crystal	symmetry	functional	magnetic moment per formula unit [μB]
Hf2Si (dihafnium silicide)	I4/mcm, #140	r²SCAN	0.00